{"compound": "Cu3Ge (copper germanide)", "space_group": "I4/mmm", "method": "r²SCAN, Reuss's bound at 300 K", "BR (300 K, r2SCAN) [GPa]": 129.6}
{"compound": "InTaS2", "space_group": "P-6m2", "method": "r²SCAN, Reuss's bound at 300 K", "BR (300 K, r2SCAN) [GPa]": 51.3}
{"compound": "MoS2 (molybdenum(IV) sulfide)", "space_group": "P63/mmc", "method": "r²SCAN+rVV10, Reuss's bound at 300 K", "BR (300 K, r2SCAN) [GPa]": 37.1, "experimental value": "bulk modulus = 53.4 GPa"}
{"compound": "AuCu3-type YIn3", "method": "r²SCAN+rVV10, Reuss's bound at 300 K", "BR (300 K, r2SCAN) [GPa]": 59.7}